formula & space group & system & theory & remark & result \\
\hline
TlAlSe2 & I4/mcm, #140 & p-type carriers & r²SCAN with spin–orbit coupling & The undoped crystal's own electrons and holes change the coefficient by 10 μV/K or more up to 10¹⁸ per cm³ at 600 K and up to 10¹⁹ at 900 K, and the second set's often at heavier doping and lower temperature too. Those values hang on the gap, and on giving electrons and holes the same relaxation time. r2SCAN usually makes a gap too narrow. HSE06 gives these bands a gap of 0.79 eV & Seebeck coefficient at 600 K (doping 1e+18 per cm³) 571 μV/K; Seebeck coefficient at 600 K (doping 1e+19 per cm³) 393 μV/K; Seebeck coefficient at 600 K (doping 1e+20 per cm³) 199 μV/K; Seebeck coefficient at 600 K (doping 1e+21 per cm³) 51 μV/K \\
CaSnN2 & R-3m, #166 & - & r2SCAN & - & highest polar longitudinal frequency 621 cm-1 \\